Task: estimate the r²SCAN+rVV10 result for tetragonal CsCmS$_4$ (space group P4/nbm).
Answer: energy above hull (E$_{hull}$) 9 meV/atom, atomization energy per atom 4.28 eV/atom, calculated density 5.42 g/cm^3, net magnetisation 0.00 μB per formula unit and formation energy per atom including spin-orbit coupling -1.399 eV/atom

Task: estimate the optB86b-vdW result for rhombohedral MoBaF$_6$ (space group R$\bar{3}$m).
Answer: magnetic moment per atom 0.2 μB per atom